crystal & space group & functional & result \\
\hline
La2S3 & R-3c & optB88-vdW & volume of the unit cell (hexagonal axes) 892.6 Å³; number of formula units Z 6 \\
RuAsTe & P21/c & r2SCAN+rVV10 & volume of the unit cell (Z = 4) 236.5 Å³; volume per atom 19.71 Å³ \\
Ni4In7Sb & R3m & SevenNet-0 (machine-learned potential) & volume of the unit cell (hexagonal axes, Z = 3) 721.1 Å³ \\
La3V4Ir4 & I-43m & DFT (PBE) & volume of the unit cell (Z = 2) 462.2 Å³; volume per atom 21.01 Å³ \\
TiCu3S4 & I-42m & DFT (PBEsol) & volume of the unit cell 286.0 Å³; number of formula units Z 2; volume per atom 17.87 Å³ \\
Ba4GaGe7 & P-6m2 & HISS+SOC & volume of the unit cell 331.4 Å³; number of formula units Z 1 \\
Ti2Zn3Rh3 & R-3m & DFT (PBEsol) & volume of the unit cell (hexagonal axes, 24 atoms) 332.8 Å³ \\
Ta2FePtSn2 & I-42d & DFT (r2SCAN) & volume of the unit cell (Z = 4) 451.2 Å³ \\
RhPS & Pbca & r2SCAN+rVV10 & volume of the unit cell 365.5 Å³; number of formula units Z 8; volume per atom 15.23 Å³ \\
Y5Zn2In & I4/mcm & DFT (r2SCAN) & volume of the unit cell 854.4 Å³; number of atoms in the cell 32 \\
Eu2ZnH4Cl2 & P3 & DFT (r2SCAN) & volume of the unit cell 157.3 Å³; number of formula units Z 1 \\
Sc2Pt2Si & C2/c & DFT (r2SCAN) & volume of the unit cell (Z = 4) 347.0 Å³; volume per atom 17.35 Å³ \\